Crystal; Space group; Theory; Volume [Å³/atom]
monoclinic Fr2TlInI3Br; Pm; DFT (PBEsol); 46.9